Calculated properties

[r²SCAN+rVV10] BeCd2ZnAs8 (P1): volume of the unit cell (12 atoms) = 286.6 Å³
[r²SCAN] BeSnAsP (Cc): volume of the unit cell (Z = 4) = 336.8 Å³